We ran r2SCAN+U on Li3FeP8O24 (C2) and found that its energy above the convex hull is 71 meV/atom, its Fermi-level density of states is 0.27 per eV per atom, its γ$_{band}$ is 22.7 mJ/(mol K²) and its mass density is 2.80 g cm⁻³.

We ran r2SCAN on LaScS2 (R-3m) and found that its energy above the convex hull is 43 meV/atom, its cohesive energy (E$_{coh}$) is 5.70 eV/atom, its Fermi-level density of states is 0.46 per eV per atom, its γ$_{band}$ is 4.36 mJ/(mol K²) and its mass density is 4.83 g cm⁻³.

We ran r2SCAN on monoclinic ScHf$_{2}$TiN$_{4}$ (P2/m, monoclinic) and found that its energy above the convex hull is 33 meV/atom, its cohesive energy (E$_{coh}$) is 7.06 eV/atom, its Fermi-level density of states is 0.30 per eV per atom, its γ$_{band}$ is 5.68 mJ/(mol K²), its mass density is 9.50 g cm⁻³ and its energy of formation including the spin-orbit interaction is -1.986 eV/atom.

We ran r2SCAN on monoclinic Ca$_{8}$Pt$_{2}$Cu (Cm, monoclinic) and found that its energy above the convex hull is 86 meV/atom, its cohesive energy (E$_{coh}$) is 3.31 eV/atom, its Fermi-level density of states is 0.70 per eV per atom, its γ$_{band}$ is 18.1 mJ/(mol K²), its mass density is 3.83 g cm⁻³ and its energy of formation including the spin-orbit interaction is -0.391 eV/atom.

We ran r2SCAN on Pd5Pt2Al (Pbam) and found that its energy above the convex hull is 7 meV/atom, its cohesive energy (E$_{coh}$) is 4.79 eV/atom, its Fermi-level density of states is 1.10 per eV per atom, its γ$_{band}$ is 20.80 mJ/(mol K²), its mass density is 13.34 g cm⁻³ and its energy of formation including the spin-orbit interaction is -0.356 eV/atom.

When monoclinic NiRh$_{4}$Ir$_{2}$Pt$_{2}$ (C2/m, monoclinic) is calculated with r2SCAN, the energy above the convex hull is 57 meV/atom, the cohesive energy (E$_{coh}$) is 5.78 eV/atom, the Fermi-level density of states is 1.14 per eV per atom, the γ$_{band}$ is 24.21 mJ/(mol K²), the mass density is 16.53 g cm⁻³ and the energy of formation including the spin-orbit interaction is -0.010 eV/atom.

When Ti (P63/mmc) is measured, the Sommerfeld coefficient is 3.35 mJ/(mol K²) (normal state, low-temperature heat capacity). When Ti (hcp, P63/mmc) is measured, the cohesive energy is 468.92 kJ/mol. When Ti (α, hexagonal, P63/mmc) is measured, the density is 4.5 g/cm³. We ran r2SCAN on orthorhombic Ti (Fmmm, orthorhombic) and found that its energy above the convex hull is 81 meV/atom, its cohesive energy (E$_{coh}$) is 4.61 eV/atom, its Fermi-level density of states is 1.12 per eV per atom, its γ$_{band}$ is 2.63 mJ/(mol K²) and its mass density is 4.51 g cm⁻³.

When tetragonal Y$_{2}$Ni$_{3}$PtSi$_{4}$ (P-4m2, tetragonal) is calculated with r2SCAN, the energy above the convex hull is 0.0 meV/atom, the cohesive energy (E$_{coh}$) is 5.61 eV/atom, the Fermi-level density of states is 0.40 per eV per atom, the γ$_{band}$ is 9.4 mJ/(mol K²), the mass density is 7.24 g cm⁻³ and the energy of formation including the spin-orbit interaction is -0.952 eV/atom.